Within r2SCAN with the coupling to phonons, the iron aluminum silicide FeAl₃Si₂ (Pbcn) is found to have an electronic specific heat coefficient γ calculated with r2SCAN of 6.44 mJ/(mol K²).
Within r²SCAN, the magnesium gallium aluminum germanide MgGaAlGe (R3m) is found to have an interband contribution to ε2 at 3 eV of 29 and an interband contribution to ε2 at 5 eV of 5.6.
Within r2SCAN+rVV10, HgC₄N₃H₅Cl₂ (P2₁/m) is found to have a me* (⊥ bc) of 0.81 m₀, an effective mass of electrons along the crystallographic c axis of 1.2 m₀ and an electron effective mass along b of 1.6 m₀.
the yttrium aluminum nitride YAl₇N₈ (Cm) was studied in r²SCAN (remark: signs depend on the cell's orientation), where its clamped-ion electro-optic coefficient r23 equals -0.74 pm/V, its clamped-ion electro-optic coefficient r42 equals -0.74 pm/V, its clamped-ion electro-optic coefficient r33 equals 0.55 pm/V, its clamped-ion electro-optic coefficient r21 equals 0.40 pm/V and its clamped-ion electro-optic coefficient r13 equals 0.09 pm/V.
Within r2SCAN+rVV10, Rb₂Pb₂Se₂S (C2/m) is found to have an effective mass of holes at an angle of 20° to [101] of 0.35 m₀, an effective mass of holes in the b direction of 1.7 m₀ and an effective mass of holes at an angle of 17° to [101̄] of 3.9 m₀.
Sr₂LaPt₉ intermetallic (R3̄m) was studied in r²SCAN, where its shear elastic modulus equals 62.9 GPa, its E-modulus equals 167 GPa, its lateral contraction ratio ν equals 0.32, its density ρ equals 14.9 g cm⁻³, its modulus of hydrostatic compression equals 158 GPa and its universal elastic anisotropy index equals 0.17.
Within HSE, K4GeO4 (P-1) is found to have a computed minimum direct energy gap of 4.60 eV and a computed band gap in the presence of spin-orbit coupling of 4.54 eV.
Within GGA-PBEsol, the lanthanum rhodium nickel arsenide La₂Rh₄NiAs₃ (P4̄m2) is found to have a volume per atom of 17.6 Å^3/atom.